Calculated properties

formula & method & remark & result \\
\hline
MgF$_{2}$(100) [P4$_{2}$/mnm] on top of Ca$_{4}$P$_{2}$O(001) [I4/mmm] & r2SCAN+rVV10 & - & work of separation 0.920 J/m^2; smallest cross-interface atomic separation 2.15 Å; interface dipole 1.55 eV \\
Fm-3m Xe(100) on R3m BaTiO3(11-20) & r2SCAN+rVV10 & - & work of separation 0.170 J/m^2; smallest cross-interface atomic separation 3.32 Å; interface dipole -0.236 eV \\
Nb(111) [Im$\bar{3}$m] on top of TiSi$_{2}$(001) [Fddd] & r2SCAN+rVV10 & - & work of separation 3.80 J/m^2; smallest cross-interface atomic separation 2.45 Å; Φ(Nb) − Φ(TiSi$_{2}$) 0.25 eV \\
CaMg$_{2}$Sb$_{2}$(0001) [P$\bar{3}$m1] on top of GaAs(111)B [F$\bar{4}$3m] & r2SCAN+rVV10 & - & work of separation 1.18 J/m^2; smallest cross-interface atomic separation 2.59 Å; interface dipole -1.54 eV \\
CaO(001) (rock salt structure) with a NiAl(110) overlayer & r2SCAN+rVV10 & this method failed a lab check: a work of adhesion's change between two substrates & work of separation 1.00 J/m^2; work of adhesion (capped at twice the metal surface energy) 0.997 J/m^2; contact angle (CA) 120 degrees \\
RuAl(100) [Pm$\bar{3}$m] on top of Zr$_{2}$Si(001) [I4/mcm] & r2SCAN+rVV10 & - & work of separation 6.43 J/m^2; smallest cross-interface atomic separation 2.35 Å; Φ(RuAl) − Φ(Zr$_{2}$Si) 0.16 eV \\
InN(10$\bar{1}$0) [P6$_{3}$mc] on top of Ge(111) [Fd$\bar{3}$m] & r2SCAN+rVV10 & - & work of separation 2.08 J/m^2; smallest cross-interface atomic separation 1.95 Å; interface dipole -0.349 eV \\
GaAsO$_{4}$(0001) [P3$_{1}$21] on top of CrCl$_{3}$(0001) [R$\bar{3}$] & r2SCAN+rVV10 & - & work of separation 0.16 J/m^2; smallest cross-interface atomic separation 2.74 Å \\
CaI$_{2}$(0001) [P$\bar{3}$m1] on top of BN(0001) [P6$_{3}$/mmc] & r2SCAN+rVV10 & - & work of separation 0.23 J/m^2; smallest cross-interface atomic separation 3.62 Å; interface dipole 0.11 eV \\
NaCl(001) (rock salt structure) with a Ti(0001) overlayer & r2SCAN+rVV10 & this method failed a lab check: a work of adhesion's change between two substrates & work of separation 0.63 J/m^2; work of adhesion (capped at twice the metal surface energy) 0.63 J/m^2; contact angle (CA) 137 degrees \\
Sn(100) [I4$_{1}$/amd] on top of Pd$_{4}$Se(100) [P$\bar{4}$2$_{1}$c] & r2SCAN+rVV10 & - & work of separation 2.99 J/m^2; smallest cross-interface atomic separation 2.56 Å \\
Ba$_{3}$In$_{2}$O$_{6}$(001) [I4/mmm] on top of MnTe(10$\bar{1}$0) [P6$_{3}$/mmc] & r2SCAN+rVV10 & - & work of separation 0.26 J/m^2; smallest cross-interface atomic separation 3.69 Å; interface dipole -0.34 eV \\
Ca$_{2}$V$_{2}$O$_{7}$(100) [P$\bar{1}$] on top of Al$_{2}$O$_{3}$(01$\bar{1}$2) [R$\bar{3}$c] & r2SCAN+rVV10 & - & work of separation 1.68 J/m^2; smallest cross-interface atomic separation 1.81 Å; interface dipole -0.235 eV \\
Fm-3m PbTe(110) on Pnma GdScO3(001) & r2SCAN+rVV10 & - & work of separation 0.674 J/m^2; smallest cross-interface atomic separation 2.33 Å; interface dipole 0.643 eV \\
AlP(100) [F$\bar{4}$3m] on top of ZnO(11$\bar{2}$0) [P6$_{3}$mc] & r2SCAN+rVV10 & - & work of separation 2.88 J/m^2; smallest cross-interface atomic separation 1.79 Å; interface dipole 1.72 eV \\
Ba$_{3}$P$_{4}$(110) [Fdd2] on top of CuFeO$_{2}$(01$\bar{1}$2) [R$\bar{3}$m] & r2SCAN+rVV10 & - & work of separation 0.98 J/m^2; smallest cross-interface atomic separation 2.46 Å; interface dipole -1.60 eV \\
GaSe(0001) [P$\bar{6}$m2] on top of LaVO$_{4}$(001) [P2$_{1}$/c] & r2SCAN+rVV10 & - & work of separation 0.313 J/m^2; smallest cross-interface atomic separation 2.99 Å; interface dipole -0.0632 eV \\
RbHoO$_{2}$(10$\bar{1}$4) [R$\bar{3}$m] on top of Ta$_{3}$N$_{5}$(001) [Cmcm] & r2SCAN+rVV10 & - & work of separation 1.56 J/m^2; smallest cross-interface atomic separation 1.96 Å; interface dipole -2.67 eV \\
P21/m In6S7(001) on R-3m TlSbTe2(0001) & r2SCAN+rVV10 & - & work of separation 0.291 J/m^2; smallest cross-interface atomic separation 3.01 Å; interface dipole 0.978 eV \\
CaMg$_{2}$As$_{2}$(10$\bar{1}$1) [P$\bar{3}$m1] on top of SnS(100) [Pnma] & r2SCAN+rVV10 & - & work of separation 0.511 J/m^2; smallest cross-interface atomic separation 2.53 Å; interface dipole -0.385 eV \\
Si-terminated CoSi(111) (FeSi structure) with a Zn(0001) overlayer & r2SCAN+rVV10 & - & work of separation 2.40 J/m^2; work of adhesion (capped at twice the metal surface energy) 1.15 J/m^2; contact angle (CA) 0 degrees; interface distance d$_{int}$ 1.46 Å \\
SnWO$_{4}$(010) [Pnna] on top of Tl$_{2}$BeF$_{4}$(100) [Pnma] & r2SCAN+rVV10 & - & work of separation 0.541 J/m^2; smallest cross-interface atomic separation 2.18 Å; interface dipole -0.106 eV \\
NiSi$_{2}$(110) [Fm$\bar{3}$m] on top of Ra(110) [Im$\bar{3}$m] & r2SCAN+rVV10 & - & work of separation 1.69 J/m^2; smallest cross-interface atomic separation 3.01 Å; Φ(NiSi$_{2}$) − Φ(Ra) 2.21 eV \\
R-3m As(0001) on I-42d AgGaS2(110) & r2SCAN+rVV10 & this method failed a lab check: work of separation & work of separation 0.28 J/m^2 \\
Al(111) [Fm$\bar{3}$m] on top of Al$_{2}$O$_{3}$(0001) [R$\bar{3}$c] & r2SCAN+rVV10 & this method failed a lab check: work of separation & work of separation 1.05 J/m^2 \\
Pb$_{2}$ZrTiO$_{6}$(110) [I4mm] [perovskite (100)] on top of Sr$_{3}$P$_{4}$(110) [Fdd2] & r2SCAN+rVV10 & - & work of separation 1.17 J/m^2; smallest cross-interface atomic separation 2.39 Å; interface dipole 0.09 eV \\
AgYTe$_{2}$(101) [P$\bar{4}$2$_{1}$m] on top of Ag$_{2}$O$_{3}$(110) [Fdd2] & r2SCAN+rVV10 & - & work of separation 3.44 J/m^2; smallest cross-interface atomic separation 1.95 Å; interface dipole -1.04 eV \\
R-3m PtCoO2(01-12) on I-42m Cu2CdSnTe4(101) & r2SCAN+rVV10 & this method failed a lab check: work of separation & work of separation 1.23 J/m^2 \\
Si$_{3}$Ge(112) [P$\bar{4}$m2] [diamond structure (110)] on top of CeO$_{2}$(110) [Fm$\bar{3}$m] & r2SCAN+rVV10 & - & work of separation 2.53 J/m^2; smallest cross-interface atomic separation 1.65 Å; interface dipole 1.60 eV \\
IrO$_{2}$(101) (rutile structure) with a Ni(111) overlayer & r2SCAN+rVV10 & this method failed its lab check & work of separation 2.88 J/m^2; work of adhesion (capped at twice the metal surface energy) 2.88 J/m^2; contact angle (CA) 80 degrees \\
RuAl(100) [Pm$\bar{3}$m] on top of AgInO$_{2}$(01$\bar{1}$2) [R$\bar{3}$m] & r2SCAN+rVV10 & this method failed a lab check: work of separation & work of separation 2.36 J/m^2 \\
Cu(100) [Fm$\bar{3}$m] on top of Ba$_{5}$Sb$_{4}$(100) [Cmce] & r2SCAN+rVV10 & this method failed a lab check: work of separation & work of separation 1.64 J/m^2 \\